First-principles data

Q: What does HSE06 give for K₂LiRb₃Sb₂ (space group R3̄m, No. 166)?
A: The volume of the unit cell (hexagonal axes) is 962.0 Å³ and the number of formula units Z is 3.

Q: What does rMS-RPBEl give for Al₂As₃Sc₃Se₃ (space group Pmm2, No. 25)?
A: The volume of the unit cell is 323.8 Å³ and the number of atoms in the cell is 11.

Q: What does r2SCAN give for KLaO₃Pd (space group C2/m, No. 12)?
A: The volume of the unit cell (Z = 4) is 384.7 Å³ and the volume per atom is 16.03 Å³.

Q: What does r2SCAN give for AlIn₃Sc₁₂ (space group P4/mmm, No. 123)?
A: The volume of the unit cell (16 atoms) is 365.6 Å³.

Task: estimate the PBEsol result for Sb₆Se₃Te (space group Pm, No. 6).
Answer: volume of the unit cell 279.9 Å³ and number of formula units Z 1

Q: What does r2SCAN+rVV10 give for In31VTe16S32 (space group Cm)?
A: The volume of the unit cell is 4930 Å³ and the number of atoms in the cell is 160.

Q: What does PBEsol give for Co₂GaSr (space group Pmmn, No. 59)?
A: The volume of the unit cell is 155.1 Å³ and the number of formula units Z is 2.

Task: estimate the optB88-vdW result for BGa₃P₄ (space group R3m, No. 160).
Answer: volume of the unit cell (hexagonal axes, 24 atoms) 449.2 Å³

Q: What does HSE06 give for In₃Li (space group I4/mmm, No. 139)?
A: The volume of the unit cell is 186.7 Å³ and the number of formula units Z is 2.

Q: What does PBE give for Hf₂NaO₆Sc (space group Amm2, No. 38)?
A: The volume of the unit cell is 276.6 Å³, the number of atoms in the cell is 20 and the volume per atom is 13.83 Å³.

Task: estimate the PET-OMat-S (machine-learned potential) result for C₂Fe₅Ni (space group C2, No. 5).
Answer: volume of the unit cell (Z = 2) 159.6 Å³

Q: What does r2SCAN give for AlPt₃ (space group Cmmm, No. 65)?
A: The volume of the unit cell is 119.2 Å³ and the number of atoms in the cell is 8.

Q: What does r2SCAN give for VSb (space group Cmcm)?
A: The volume of the unit cell is 168.2 Å³ and the number of formula units Z is 4.

Q: What does PET-OMat-S (machine-learned potential) give for C₅Ta₃Ti₂ (space group C2/m, No. 12)?
A: The volume of the unit cell is 217.0 Å³ and the number of formula units Z is 2.

Q: What does vdW-DF-C09 give for AgO4I (space group I-42m)?
A: The volume of the unit cell is 183.9 Å³, the number of atoms in the cell is 12 and the volume per atom is 15.33 Å³.

Task: estimate the PBEsol result for O₆PbSrTe (space group P312, No. 149).
Answer: volume of the unit cell (Z = 1) 136.9 Å³ and volume per atom 15.21 Å³

Q: What does LDA give for Nb₂S (space group P4/nmm, No. 129)?
A: The volume of the unit cell is 96.98 Å³ and the number of atoms in the cell is 6.

Q: What does PBEsol give for ScTaCoSi2 (space group C2/m)?
A: The volume of the unit cell is 289.8 Å³ and the number of formula units Z is 4.

Q: What does AM05 give for CsNO₃ (space group P3₁, No. 144)?
A: The volume of the unit cell is 840.6 Å³ and the number of formula units Z is 9.

Task: estimate the TM result for AgMg₅Rh (space group P4/mmm, No. 123).
Answer: volume of the unit cell (Z = 1) 135.4 Å³ and volume per atom 19.34 Å³

Task: estimate the PBEsol result for GePbPd₄ (space group P6̄m2, No. 187).
Answer: volume of the unit cell (Z = 1) 96.69 Å³

Task: estimate the AM05 result for Ag₃Ba₄LiPd₄Zn₄ (space group R3m, No. 160).
Answer: volume of the unit cell (hexagonal axes) 1154 Å³, number of formula units Z 3 and volume per atom 24.04 Å³

Task: estimate the PBEsol result for Cr₄CuTe₈ (space group F4̄3m, No. 216).
Answer: volume of the unit cell 1261 Å³ and number of formula units Z 4

Task: estimate the r2SCAN result for Ba₂GeZn₂ (space group C2/m, No. 12).
Answer: volume of the unit cell 619.8 Å³ and number of formula units Z 4

Q: What does MACE-MPA-0 (machine-learned potential) give for F₆MgMn₂ (space group R3̄, No. 148)?
A: The volume of the unit cell (hexagonal axes, 27 atoms) is 453.5 Å³.

Task: estimate the r2SCAN+U result for NaLa2NiO6 (space group R-3).
Answer: volume of the unit cell (hexagonal axes, 30 atoms) 364.8 Å³

Task: estimate the r2SCAN result for Pt₂Y₃ (space group P4/mbm, No. 127).
Answer: volume of the unit cell (10 atoms) 237.5 Å³ and volume per atom 23.75 Å³

Task: estimate the EAM (force field) result for CuNi₃ (space group Imm2, No. 44).
Answer: volume of the unit cell 90.35 Å³ and number of formula units Z 2

Q: What does HSE06 give for Al₈LuZr₃ (space group P3m1, No. 156)?
A: The volume of the unit cell (Z = 1) is 215.5 Å³.

Q: What does r2SCAN+U+rVV10 give for Cs2FeCl4 (space group I4/mmm)?
A: The volume of the unit cell is 428.7 Å³ and the number of formula units Z is 2.

Task: estimate the PET-OMat-S (machine-learned potential) result for Ti2Co3Ni2Al3 (space group P4mm).
Answer: volume of the unit cell 124.2 Å³, number of formula units Z 1 and volume per atom 12.42 Å³

Q: What does r2SCAN+rVV10 give for AlNiTi₆ (space group Pm3̄, No. 200)?
A: The volume of the unit cell (8 atoms) is 124.6 Å³ and the volume per atom is 15.57 Å³.